DFT results

1. Ra2NCl [R-3m]: r2SCAN+rVV10 mean Bader basin volume V_Bader of Ra 31.8 Å^3, mean Bader basin volume V_Bader of N 21.9 Å^3, mean Bader basin volume V_Bader of Cl 34.4 Å^3
2. Ta4Mn3Co [Pmmm]: DFT-r2SCAN mean Bader basin volume V_Bader of Ta 14.6 Å^3, mean Bader basin volume V_Bader of Mn 13.9 Å^3, mean Bader basin volume V_Bader of Co 13.9 Å^3
3. GaCl2F [Pnna]: r2SCAN+rVV10 mean Bader basin volume V_Bader of Ga 10.4 Å^3, mean Bader basin volume V_Bader of Cl 33.9 Å^3, mean Bader basin volume V_Bader of F 14.9 Å^3
4. VRuAs [F-43m]: DFT-r2SCAN mean Bader basin volume V_Bader of V 10.7 Å^3, mean Bader basin volume V_Bader of Ru 18.0 Å^3, mean Bader basin volume V_Bader of As 18.8 Å^3